Calculations on Sn2Be2AsP3 (C2) with r²SCAN yield a r2SCAN electron-phonon coupling constant λ at a doping of 0.1 holes per atom of 0.41, a r2SCAN ω_ln for hole doping of 0.1 per atom of 26.6 meV, an anisotropic T_c at a doping of 0.1 holes per atom (r2SCAN) of 1.0 K and a r2SCAN superconducting transition temperature at a doping of 0.1 holes per atom of 1.1 K.